Calculated properties

Q: What does DFT (r2SCAN) give for the (210) surface plane of ordered Ga<sub>0.25</sub>Al<sub>0.75</sub>P (P-43m, #215) (half a layer of GaAl termination above 2 P)?
A: The surface energy is 1.43 J/m².

Task: estimate the DFT (r2SCAN) result for the (041) surface plane of ZrNi<sub>2</sub>Rh (Cmcm, #63).
Answer: surface energy 2.31 J/m²

Task: estimate the r2SCAN+rVV10 result for the (21-30) surface plane of 4H-silicon carbide.
Answer: surface energy 3.37 J/m²
Experimentally, SiC (hexagonal, P63mc) has a mean surface energy of 3 J/m².

Task: estimate the r2SCAN+rVV10 result for the (101) surface plane of Sc<sub>3</sub>HgS (Pnma, #62).
Answer: surface energy 1.35 J/m²

Task: estimate the DFT (r2SCAN) result for the (010) surface plane of Sr<sub>3</sub>Zn<sub>3</sub>In (Cmcm, #63) (2 Sr termination above Zn).
Answer: surface energy 0.59 J/m²

Task: estimate the HISS result for the (11-20) surface plane of RuRh<sub>3</sub>Co<sub>2</sub> (P3m1, #156) (6.6 Å slab) (remark: doubtful: it includes the strain energy of another functional's geometry).
Answer: surface energy 1.99 J/m²

Q: What does r2SCAN+rVV10 give for the (101) surface plane of arsenic triselenide (C2/m, #12)?
A: The surface energy is 0.25 J/m².

Task: estimate the hybrid DFT (HSE06) result for the (110) surface plane of Ni<sub>3</sub>AgAl<sub>4</sub> (P4/mmm, #123) (6.1 Å slab) (remark: doubtful: it includes the strain energy of another functional's geometry).
Answer: surface energy 1.51 J/m²